{"compound": "Be4ZnTe4S", "space_group": "R3m", "system": "temperature: 300", "method": "Boltzmann equation in r²SCAN", "κl,avg at T = 300 K (r²SCAN) [W/mK]": 28.8, "minimum over directions of the lattice thermal conductivity κl at 300 K from r2SCAN Boltzmann transport [W/mK]": 20.05, "κL anisotropy (max/min) at 300 K from the r²SCAN phonon BTE": 1.65, "mean phonon Γ/ω at 300 K (r2SCAN BTE) [%]": 0.50, "r2SCAN BTE coherent share of κ_lat at 300 K [%]": 0.00}
{"compound": "BeZnGe2N4", "space_group": "Pc", "system": "temperature: 300", "method": "Boltzmann equation in r²SCAN", "κl,avg at T = 300 K (r²SCAN) [W/mK]": 43.1, "minimum over directions of the lattice thermal conductivity κl at 300 K from r2SCAN Boltzmann transport [W/mK]": 40.45, "κL anisotropy (max/min) at 300 K from the r²SCAN phonon BTE": 1.12, "mean phonon Γ/ω at 300 K (r2SCAN BTE) [%]": 0.38, "r2SCAN BTE coherent share of κ_lat at 300 K [%]": 0.35}